Formula & Space group & Method & Result \\
\hline
Hg5Te2Br12 & P1, #1 & r²SCAN+rVV10 & unit cell volume 628.9 Å³; number of formula units Z 1; volume per atom 33.10 Å³ \\
ZrSnO4 & P-42_1m, #113 & rigid-ion Morse (force field) & unit cell volume (Z = 2) 148.6 Å³ \\
Li2AlGaTe2Se2 & P1 & DFT-PBEsol & unit cell volume 417.8 Å³; number of atoms in the cell 16 \\
HfZrO4 & C2/m, #12 & DFT-PBE & unit cell volume (24 atoms) 265.1 Å³ \\
Rb4NaAgLi2Te4 & I-42m & PET-MAD-S 1.6 (machine-learned potential) & unit cell volume (Z = 2) 806.9 Å³ \\
Th4AlP3 & Pm-3m, #221 & DFT (r2SCAN) & unit cell volume 210.4 Å³; number of formula units Z 1 \\
zircon-type YAsO4 & I4_1/amd, #141 & DFT-PBEsol & unit cell volume (Z = 4) 314.3 Å³ \\
Ca2HgB2O6 & R-3m, #166 & MACE-MPA-0 (machine-learned potential) & unit cell volume (hexagonal axes) 427.4 Å³; number of atoms in the cell 33 \\
Co5Pt4 & I4/mmm, #139 & DFT (r2SCAN) & unit cell volume (18 atoms) 235.3 Å³ \\
Ba4P2S & Fd-3m, #227 & hybrid DFT (HSE06) & unit cell volume (56 atoms) 2355 Å³ \\
Sc2Ni2Si & Immm, #71 & vdW-DF2 & unit cell volume 162.6 Å³; number of atoms in the cell 10; volume per atom 16.26 Å³ \\
Gd4CH2Se3 & P6_3/mmc, #194 & DFT-PBE & unit cell volume 376.8 Å³; number of formula units Z 2; volume per atom 18.84 Å³ \\
LiSr4 & I4/mmm, #139 & DFT (r2SCAN) & unit cell volume (Z = 2) 496.0 Å³; volume per atom 49.60 Å³ \\
TaAlW2Mo2 & I4/mmm, #139 & DFT-PBEsol & unit cell volume 376.6 Å³; number of atoms in the cell 24 \\
V4Mo & R-3m, #166 & DFT (r2SCAN) & unit cell volume (hexagonal axes, Z = 3) 205.4 Å³ \\
Bi4Se3Te3 & Cm, #8 & PBE+D3(BJ) & unit cell volume 601.1 Å³; number of atoms in the cell 20 \\
Sc3GaN4 & P-6m2, #187 & DFT-PBE & unit cell volume (8 atoms) 104.1 Å³ \\
K2TaAsO6 & Fm-3m, #225 & MACE-MPA-0 (machine-learned potential) & unit cell volume 474.3 Å³; number of atoms in the cell 40; volume per atom 11.86 Å³ \\
Ca2(O2)F2 & C2/m & r²SCAN+rVV10 & unit cell volume (Z = 2) 154.8 Å³ \\
LuInSe2 & R3m, #160 & HISS & unit cell volume (hexagonal axes, 12 atoms) 333.9 Å³ \\
MgCdS2 & P3m1 & DFT-PBEsol & unit cell volume (4 atoms) 94.65 Å³ \\
CaBi2O5 & Pbca & DFT (r2SCAN) & unit cell volume 983.0 Å³; number of atoms in the cell 64 \\
RbP3 & I4/mcm, #140 & DFT (LDA) & unit cell volume 475.2 Å³; number of formula units Z 4 \\
Zn2Ta3O8 & C2/m, #12 & DFT (r2SCAN) & unit cell volume (26 atoms) 313.5 Å³ \\
Al4Si3O12 & P2_12_12, #18 & DFT (r2SCAN) & unit cell volume (38 atoms) 344.3 Å³ \\
ScFe6Si6 & P6/mmm, #191 & DFT-PBEsol & unit cell volume 154.6 Å³; number of formula units Z 1 \\
ZrIrCoAl & F-43m, #216 & PET-OMat-S (machine-learned potential) & unit cell volume 243.8 Å³; number of formula units Z 4 \\
SrNi3Au2 & P6/mmm, #191 & DFT (r2SCAN) & unit cell volume (6 atoms) 102.3 Å³ \\
Zr6B3N2 & C2/m, #12 & DFT-PBEsol & unit cell volume 317.2 Å³; number of formula units Z 2 \\
PtAuIn4 & P4/mmm, #123 & DFT (r2SCAN) & unit cell volume 136.1 Å³; number of atoms in the cell 6 \\
NbS2 & R3m, #160 & r²SCAN+D3(BJ) & unit cell volume (hexagonal axes) 343.9 Å³; number of atoms in the cell 18; volume per atom 19.11 Å³ \\
LuBi2InO6 & R3, #146 & r²SCAN+U & unit cell volume (hexagonal axes) 446.1 Å³; number of atoms in the cell 30; volume per atom 14.87 Å³ \\